First-principles data

Q: What does r²SCAN give for YNiRu2B in P4/mmm?
A: The 450 nm reflectance is 50 %, the 550 nm reflectance is 53 %, the 633 nm reflectance is 52 % and the 650 nm reflectance is 52 %.

Task: estimate the r²SCAN+rVV10 result for LaOF(001) covered by CaS(100).
Answer: work of separation 1.42 J/m^2, shortest nearest-neighbour distance across the interface 2.19 Å and interfacial dipole -1.29 eV

Task: estimate the r²SCAN with HSE06 band edges result for a B vacancy in YMoB<sub>4</sub> in Pbam (Wyckoff position 4h (0.21, 0.81, 0.5), at the chemical potential limit most favourable to the defect).
Answer: defect formation energy at mid-gap 2.15 eV

Task: estimate the PBEsol result for UCoP2 in I4/mmm.
Answer: net spin moment 0.39 μ_B/atom

Q: What does r²SCAN give for Ti<sub>3</sub>Ta<sub>3</sub>B<sub>4</sub> in Amm2?
A: The net spin moment is 0.04 μ_B/atom.

Q: What does r²SCAN give for HfSn<sub>2</sub> in P6<sub>2</sub>22?
A: The modulus of rigidity (G) is 61.4 GPa, the Young modulus is 153 GPa, the Poisson ratio (ν) is 0.25, the D<sub>calc</sub> is 10.3 g/cc, the hydrostatic bulk modulus is 101 GPa and the A<sub>U</sub> is 0.55.

Task: estimate the r²SCAN result for RbNa2AgO2 in Pnnm.
Answer: lowest optical phonon frequency at Γ (imaginary shown as negative) 42.23 cm^-1

Task: estimate the the study of adsorption in HSE06 (starting from r²SCAN's structures) result for SrPd<sub>2</sub>Zn<sub>2</sub> (103) in I4/mmm.
Answer: H adsorption energy (HSE06) -0.496 eV, energy of adsorption of CO from the Heyd–Scuseria–Ernzerhof (HSE06) functional -1.04 eV and HSE06 adsorption energy difference E<sub>ads</sub>(H) − E<sub>ads</sub>(CO) 0.55 eV

Task: estimate the r²SCAN result for BiWSbO6 in C2.
Answer: D<sub>calc</sub> 7.97 g/cc, E<sub>compound</sub> − E<sub>competing</sub> phases 13 meV/atom and cohesive energy per atom 5.14 eV per atom

Q: What does r²SCAN+U give for SrMnGe<sub>2</sub>O<sub>6</sub> in C2/c?
A: The D<sub>calc</sub> is 4.87 g/cc and the E<sub>compound</sub> − E<sub>competing</sub> phases is -19 meV/atom.

Q: What does r²SCAN give for Ni<sub>6</sub>Ga<sub>2</sub>B in Fm-3m?
A: The second-order elastic constant C<sub>11</sub> is 284 GPa, the second-order elastic constant C<sub>12</sub> is 161 GPa and the second-order elastic constant C<sub>44</sub> is 56.1 GPa.

Q: What does r²SCAN+U give for CeFe3(BO3)4 in #155?
A: The electron DOS effective mass is 21 mₑ, the effective density of states at the conduction band edge at room temperature is 2.5e+21 cm^-3, the CB1–CB2 separation within the CBM spin channel is 0.00 eV, the valence-band density-of-states effective mass is 27 mₑ, the VB effective density of states at room temperature is 3.6e+21 cm^-3 and the VB1–VB2 splitting in the spin channel of the VBM is 1.82 eV.